Q: What does PBEsol give for Cd2Mg2SeTe3 (space group P3m1) (+1.5% shear strain between [1-100] and [11-20]) (remark: without LO-TO splitting)?
A: The highest-frequency Γ mode without LO–TO splitting is 269 cm-1.

Q: What does r²SCAN give for Pd3Cu (space group Pm-3m) (remark: without LO-TO splitting)?
A: The highest-frequency Γ mode without LO–TO splitting is 229 cm-1.